Computed values

Compound	Symmetry	System	Theory	Remark	Result
post-perovskite MgGeO3	Cmcm, No. 63	point defect Mg_i	DFT-HSE06	further charges may be stable	(2+/0) charge transition level above the VBM 3.80 eV; (2+/0) charge transition level below the CBM 0.93 eV
rock-salt PbSe	Fm-3m	Se on Pb's site	r²SCAN+rVV10 with HSE06 band edges	-	(0/2−) charge transition level above the VBM 0.18 eV; (0/2−) charge transition level below the CBM 0.54 eV
Hg2(AsO4)F	C2/c	F on O's site, site 8f at 0.09 0.06 0.14	DFT-HSE06	-	(1+/0) charge transition level above the VBM 2.18 eV; (1+/0) charge transition level below the CBM 0.03 eV
sapphire (Al2O3)	-	H_i-C_Al associate	DFT-r2SCAN	C_Al–H_i(+2) may not be converged	(2+/0) charge transition level above the VBM 2.53 eV
HgCdO2	R-3m	interstitial H	DFT-HSE06	-	(1+/0) charge transition level above the VBM 1.85 eV; (1+/0) charge transition level below the CBM 0.07 eV
Zn3TeSe2	Cc, No. 9	point defect N_Te	DFT-HSE06	-	(0/1−) charge transition level above the VBM 0.06 eV; (0/1−) charge transition level below the CBM 2.21 eV
Nb2Ir2GaSb	I-42d, No. 122	point defect v_Ir	r²SCAN with HSE06 band edges	-	(1+/0) charge transition level above the VBM 0.97 eV; (1+/0) charge transition level below the CBM 0.01 eV
InAsS3	Pnma, No. 62	point defect As_In	DFT-HSE06	further charges may be stable	(2+/1+) charge transition level above the VBM 0.16 eV; (2+/1+) charge transition level below the CBM 1.50 eV; (1+/0) charge transition level above the VBM 0.51 eV; (1+/0) charge transition level below the CBM 1.15 eV
Ag2MgSiSe3S	Cm, No. 8	point defect F_Se, 4b (0.11, 0.23, 0.71)	DD-RSH-CAM	-	(1+/1−) charge transition level above the VBM 1.91 eV; (1+/1−) charge transition level below the CBM 0.52 eV
HgCd3Se4	Pmn21, No. 31	point defect v_Cd, 4b (0.25, 0.67, 0.0)	r²SCAN+rVV10 with HSE06 band edges	-	(2+/0) charge transition level above the VBM 0.24 eV; (2+/0) charge transition level below the CBM 0.89 eV; (1−/2−) charge transition level above the VBM 0.64 eV; (1−/2−) charge transition level below the CBM 0.50 eV
Ag2SiO3	P212121	P on Si's site	r²SCAN with HSE06 band edges	-	(1+/0) charge transition level above the VBM 1.93 eV; (1+/0) charge transition level below the CBM 0.09 eV
Hf3ZrO8	P1	Fe on Hf's site, site 1a at 0.53 0.5 0.94	r²SCAN with HSE06 band edges	-	(2−/3−) charge transition level above the VBM 5.30 eV; (2−/3−) charge transition level below the CBM 0.48 eV; (3−/4−) charge transition level above the VBM 5.48 eV; (3−/4−) charge transition level below the CBM 0.30 eV
grossular (Ca3Al2Si3O12)	-	point defect Pr_Ca	DFT-HSE06	4f levels left out	(1+/0) charge transition level above the VBM 5.81 eV; (1+/0) charge transition level below the CBM 1.26 eV; (0/1−) charge transition level above the VBM 7.05 eV; (0/1−) charge transition level below the CBM 0.01 eV
Zn3BeSe4	P-43m, No. 215	point defect v_Be	r²SCAN with HSE06 band edges	-	(1−/2−) charge transition level above the VBM 1.03 eV; (1−/2−) charge transition level below the CBM 1.96 eV
MgHgCd2S4	I-42m, No. 121	point defect v_S	DFT-HSE06	-	(2+/0) charge transition level above the VBM 1.27 eV; (2+/0) charge transition level below the CBM 0.95 eV
1T-ZrSe2	P-3m1	Mn on Zr's site	r²SCAN+rVV10 with HSE06 band edges	-	(0/1−) charge transition level above the VBM 0.49 eV; (0/1−) charge transition level below the CBM 0.47 eV
HfZrO4	Pc, No. 7	N_O-La_Zr associate, alloy in an ordered configuration	DFT-HSE06	-	(2+/1+) charge transition level above the VBM 1.78 eV; (2+/1+) charge transition level below the CBM 3.80 eV; (1+/0) charge transition level above the VBM 1.94 eV; (1+/0) charge transition level below the CBM 3.64 eV; (0/2−) charge transition level above the VBM 2.29 eV; (0/2−) charge transition level below the CBM 3.29 eV
CuAlSnSe4	I-4, No. 82	point defect Mg_Al	DFT-HSE06	-	(0/1−) charge transition level above the VBM 0.07 eV; (0/1−) charge transition level below the CBM 1.52 eV
AgCd2InS4	I-42m, No. 121	point defect Mn_In	r²SCAN+rVV10 with HSE06 band edges	-	(1+/0) charge transition level above the VBM 0.34 eV; (1+/0) charge transition level below the CBM 1.42 eV; (0/1−) charge transition level above the VBM 0.83 eV; (0/1−) charge transition level below the CBM 0.93 eV
antifluorite Be2C	-	point defect N_C	r²SCAN with HSE06 band edges	-	(1+/0) charge transition level above the VBM 1.89 eV; (1+/0) charge transition level below the CBM 0.02 eV
Ba3CaSi2	Ibam, No. 72	point defect Ba_i	DFT-HSE06	further charges may be stable	(2+/1+) charge transition level above the VBM 0.34 eV; (2+/1+) charge transition level below the CBM 0.00 eV; (1+/0) charge transition level above the VBM 0.34 eV; (1+/0) charge transition level below the CBM 0.00 eV
AgCu2NbSe4	P-42m	interstitial Se	DFT-HSE06	-	(1+/0) charge transition level above the VBM 0.19 eV; (1+/0) charge transition level below the CBM 1.83 eV; (0/1−) charge transition level above the VBM 1.94 eV; (0/1−) charge transition level below the CBM 0.08 eV
MgCd3Te4	P-43m	In on Cd's site	DFT-HSE06	further charges may be stable	(1+/0) charge transition level above the VBM 1.98 eV; (1+/0) charge transition level below the CBM 0.02 eV
HfS3	Cmcm	S vacancy, site 8g at 0.2 0.91 0.25	r²SCAN+rVV10 with HSE06 band edges	-	(0/2−) charge transition level above the VBM 1.61 eV; (0/2−) charge transition level below the CBM 0.18 eV